Calculations on beta-SiB3 with r²SCAN yield a formation energy of -0.04 eV per atom.